Computed values

| Compound | Space group | Case | Functional | Remark | Result | measured |
|---|---|---|---|---|---|---|
| PdNO2F6 | Cmmm | - | PBEsol+DMFT | - | largest persistent d-electron local moment in the paramagnet 0.734 Bohr magnetons; highest instantaneous on-site magnetic moment of the d electrons 1.385 Bohr magnetons | - |
| V6Mo3Cr | P2_1/m | - | r2SCAN | - | mean net atomic charge of V from Bader analysis 0.47 e; mean net atomic charge of Mo from Bader analysis -0.79 e; mean net atomic charge of Cr from Bader analysis -0.42 e | - |
| cubic rubidium magnesium trichloride | - | Sb replacing Mg, 1 in 7 | r2SCAN | - | cell length a 5.090 Å; average distance from the dopant site to its 6 nearest neighbors 2.763 Å; relative change in volume per atom 5.131 % | - |
| Sc3Mn2Pd | P4/mmm | on the lattice of Ti3Mn2Pd | PBEsol | - | nearest-neighbor distance averaged over all atoms 2.580 Å; mean radius of the first coordination shell around the scandium site 2.745 Å | - |
| hafnium dioxide | Pca2_1 | diffusion of the N(O)-V(O) complex, polar orthorhombic, singly negative | r2SCAN | The program warned of excitonic_instability at the lowest form or on the highest hop, so an electronic state may not be the lowest; At the highest saddle the closed shell isn't the lowest electronic state; If the spin changes on the way, to 2 unpaired electrons, the barrier in HSE06 could be as low as 3.03 eV | E_mig along [0 0 1] 2.97 eV; peak energy of the highest guest-atom jump 2.90 eV; activation barrier for migration along the (0 1 0) plane (upper bound) 3.06 eV; activation barrier for 3D migration (upper bound) 3.26 eV | - |
| ordered ZnTe0.5S0.5 | Cm | - | AMSET without the carriers' screening of phonons (r²SCAN's bands fitted to HSE06's, with spin-orbit coupling) | - | polar optical phonon (POP) fraction of intrinsic hole scattering at 600 K 91 %; AMSET p-type PF_best/PF_worst at 600 K and the optimal doping for the best axis 55.2; maximum p-type power factor along the best axis at 600 K from AMSET 31.7 μW/(cm K²); electrical conductivity σ computed with AMSET for 10¹⁹ cm⁻³ hole doping at 600 K 27 S/cm; AMSET-calculated mobility at 600 K for a hole concentration of 10¹⁹ cm⁻³ 17 cm²/(V s) | - |
| Y2ZrIr3(10-10) surface | P6_3/mmc | 9.8 Å film | r²SCAN+SOC | - | work function 3.5 eV | - |
| CaBi(BF4)F6 | P2_1/c | - | r2SCAN | - | Ca-site Vzz 1.47 ×10²¹ V/m²; asymmetry parameter η of the Ca EFG tensor 0.80; modulus of the calcium nuclear quadrupole coupling e²Qq/h 1.45 MHz; highest Ca NQR frequency 0.290 MHz; Bi-site Vzz 12.7 ×10²¹ V/m²; asymmetry parameter η of the Bi EFG tensor 0.35 | - |
| Ba3Al2SnSi | Imm2 | - | r2SCAN | - | density of states at the Fermi level with spin-orbit coupling 0.36 per eV per atom | - |
| C14H12N4O5 | P-1 | - | r²SCAN+rVV10 | - | energy separation between the two highest valence bands 0.06 eV | - |
| SrMnCl6 | C2/c | - | r²SCAN+U+rVV10 shifted to the HSE06 gap | - | refractive index in the long-wavelength limit 2.15; high-frequency dielectric constant 4.63; optical constant n at 589 nm 2.70; birefringence Δn at long wavelengths 0.086; birefringence value (Δn) at λ = 589 nm 0.588; direct absorption edge (α = 1 μm⁻¹) 1.98 eV | - |
| W3Mo5 | Cmmm | - | r2SCAN | - | bare intraband plasma frequency ħω_p 7.39 eV; lowest bare plasma energy over all polarisations 7.31 eV; lowest volume plasmon energy Ep 15.61 eV; fraction of incident sunlight absorbed by an opaque specimen 35 %; daylight transmittance of a 10 nm film 16 %; spectral width of the hyperbolic regime 0.00 eV | - |
| Fe5Co6Al | Immm | - | r2SCAN | - | magnetic polarization J 2.10 T; spin polarisation at the Fermi level 47 % | - |
| C16H14CdN2O6 | C2/c | - | r²SCAN with spin–orbit coupling | - | spin splitting of the valence band 0.00 meV; spin-splitting parameter α of the valence band 0.00 eV Å; spin-orbit-induced spin splitting in the conduction band 0.00 meV; spin-splitting coefficient αCB 0.00 eV Å | - |
| V4O3F9 | P1 | - | r²SCAN+U | - | calculated VBM–CBM gap 0.9 eV | - |
| HfSn2S4Se2 | C2/m | two-dimensional (2D) nanosheet, 1 layer | LDA | doubtful: the gap is so narrow that the bands may be inverted | me* 0.55 mₑ | - |
| MnGa | P2_13 | - | PBEsol | - | frequency of the lowest Γ-point optical mode (negative values denote imaginary frequencies) 78.38 1/cm | - |
| MnP2O7 | P-1 | at 300 K | r²SCAN+U | - | κL along a in a single 100 nm grain 7.8 W m-1 K-1; lattice contribution to the thermal conductivity along b within one grain of size 100 nm 5.5 W m-1 K-1; lattice thermal conductivity along the c axis within a single 100 nm grain 4.3 W m-1 K-1 | - |
| MgZn4O5 | I4/mmm | +1.5% biaxial strain in the (100) plane, other dimensions held | r2SCAN | - | nearest-neighbor distance averaged over all atoms 2.143 Å; shortest center-to-vertex distance in the O coordination polyhedron 2.132 Å; longest O–neighbour distance in the first coordination sphere 2.192 Å | - |
| Tl2PaZr2Se6 | C2/m | - | r²SCAN+rVV10 | - | cell volume per atom 28 Å3/atom | - |
| GdCuGa3 | I4mm | - | r2SCAN | - | mean net atomic charge of Gd from Bader analysis 1.54 e; mean net atomic charge of Cu from Bader analysis -0.63 e; mean net atomic charge of Ga from Bader analysis -0.30 e | - |
| KAc(SeO3)2 | R-3 | - | r2SCAN | - | cell volume per atom 18 Å3/atom | - |
| YRh2Si2(001) surface | I4/mmm | half a layer of Y termination above Si | r2SCAN | - | scalar surface stress ½ Tr f (positive if tensile) 0.6 N/m | - |
| CoPd | P3m1 | Zn substituting for Co (site 1 of 6), 16.7% Zn | PBEsol | - | average DOS within approximately ±0.4 eV of the Fermi level 1.044 states/eV per atom; spin polarization near EF -44.90 %; total magnetic moment per cell 10 Bohr magnetons; maximum site-projected spin moment 1.873 Bohr magnetons | - |
| Cd3BeS4 | P-43m | S-on-Cd antisite | HSE06 | further charges may be stable | (3+/2+) thermodynamic transition level above the valence band edge 0.03 eV; (3+/2+) thermodynamic transition level below the conduction band edge 2.72 eV; (2+/+) thermodynamic transition level above the valence band edge 0.41 eV; (2+/+) thermodynamic transition level below the conduction band edge 2.34 eV; (+/0) thermodynamic transition level above the valence band edge 0.78 eV; (+/0) thermodynamic transition level below the conduction band edge 1.98 eV | - |
| antifluorite Rb2O | Fm-3m | on the r2SCAN+rVV10 structure | AFQMC | - | binding energy per atom relative to free atoms 2.54 eV atom⁻¹ | cohesive energy = 743 kJ/mol (atomization energy of the solid) |
| Hf3Ni2Pd2As4 | Pm | - | r2SCAN | metallic, and in good metals electrons carry most of the heat | bulk/shear modulus ratio 2.26; speed of longitudinal sound waves 4.66 km/s; transverse elastic wave velocity vt 2.46 km/s; Debye velocity 2.75 km/s; θ_Debye 319 K; κL,min 0.81 W m-1 K-1 | - |
| zinc-blende SiGe | F-43m | C on Si's site next to interstitial H, an ordered alloy | HSE06 | C_Si–H_i(+1) can rearrange into a lower defect; C_Si–H_i can rearrange into a lower defect | (+/0) thermodynamic transition level above the valence band edge 0.16 eV; (+/0) thermodynamic transition level below the conduction band edge 0.93 eV | - |
| RbK2Mn2F7 | I4/mmm | - | r²SCAN+U | - | max. phonon frequency 492 1/cm; frequency of the highest longitudinal optical (LO) mode at the Γ point 473 1/cm; average phonon frequency 191 1/cm; ΘD from the first moment of the phonon DOS 367 K; widest phononic band gap 0 1/cm; vibrational energy at 0 K 35.6 meV per atom | - |
| Ni2CuAl | R-3m | - | r2SCAN | doubtful: the average over energy may be far from the value at the Fermi level itself, and can even change the other way | spin polarization near EF -39.54 % | - |
| Ag5(PO4)Te | P4/nmm | holes | r²SCAN with spin–orbit coupling | The undoped crystal's own electrons and holes change the coefficient by 10 μV/K or more up to 10¹⁹ per cm³ at 900 K, and the second set's often at heavier doping and lower temperature too. Those values hang on the gap, and on giving electrons and holes the same relaxation time. r2SCAN usually makes a gap too narrow. HSE06 gives these bands a gap of 1.37 eV | maximum PF/τ at room temperature with a Seebeck coefficient of at least 100 μV/K in magnitude 17 ×10¹⁰ W/(m K² s) | - |
| AlSb(100) covered by ZrTe3(001) | - | - | r²SCAN+rVV10 | this method failed a lab check: work of separation | interface separation energy 0.406 J/m² | - |